compound & symmetry & system & method & remark & top optical phonon [cm-1] \\
\hline
Sr2Pd3 & Immm & - & r2SCAN & without LO-TO splitting & 181 \\
CdCu2GeS2Se2 & Fmm2, no. 42 & under biaxial strain of -3.6% in the (001) plane & CAM-B3LYP & without LO-TO splitting & 382 \\
intermetallic Sr2Pd & Fm-3m, no. 225 & - & r2SCAN & without LO-TO splitting & 129 \\
La4N2Te3 & C2/c & - & PET-OMAD-S (machine-learned potential) & without LO-TO splitting & 447 \\
In5P3As2 & I-4m2 & - & PBEsol & without LO-TO splitting & 317 \\
calcium magnesium niobium boride CaMgNb2B8 & Immm, no. 71 & - & PBEsol & without LO-TO splitting & 882 \\
Sc4As2SbSe & P2/m & - & PET-OMat-S (machine-learned potential) & without LO-TO splitting & 260 \\
intermetallic TaRhIr2 & P4/mmm, no. 123 & - & PET-OMAD-S (machine-learned potential) & without LO-TO splitting & 207 \\
indium gallium phosphide In2GaP3 & I-4m2, no. 119 & - & r2SCAN & without LO-TO splitting & 348 \\
YbCuBi & P63mc & - & r2SCAN & without LO-TO splitting & 148 \\
V2Co3 & Immm & at 12 GPa & PET-OMAD-S (machine-learned potential) & without LO-TO splitting & 310 \\
intermetallic NiAuSn & I4/mmm, no. 139 & [100] axis strained uniaxially by +1.5% & SevenNet-0 (machine-learned potential) & without LO-TO splitting & 182 \\
BaNdInO4 & P21/c & - & r2SCAN & without LO-TO splitting & 668 \\
intermetallic Ta6WMo5 & Immm, no. 71 & - & EAM (force field) & without LO-TO splitting & 231 \\
niobium zinc chloride Nb2ZnCl6 & C2/m, no. 12 & - & HSE06+D3(BJ) & without LO-TO splitting & 364 \\
HgTeO3 & P-1 & - & r2SCAN & without LO-TO splitting & 726 \\
Ru2CaGeP & I4mm, no. 107 & - & PBEsol & without LO-TO splitting & 381 \\
intermetallic Nb3Mn2Ag & P4/mmm, no. 123 & - & PET-OMat-S (machine-learned potential) & without LO-TO splitting & 262 \\
Fe3Ag3O4 & R-3m & - & PET-OMat-S (machine-learned potential) & not the ground state; without LO-TO splitting & 624 \\
hafnium niobium nitride HfNb2N & P4/nmm, no. 129 & under biaxial strain of +1% in the (001) plane & HSE06 & without LO-TO splitting & 555 \\
intermetallic Ca3In3Sn2 & Cmcm, no. 63 & - & PBEsol & without LO-TO splitting & 176 \\
titanium tantalum carbide Ti2Ta2C3 & C2/m, no. 12 & - & HSE06 & without LO-TO splitting & 722 \\
zirconium lead oxide ZrPbO4 & I41/a, no. 88 & - & PBEsol & without LO-TO splitting & 640 \\
Zn2As3Br & C2/c, no. 15 & - & r2SCAN+D3(BJ)-ATM & without LO-TO splitting & 274 \\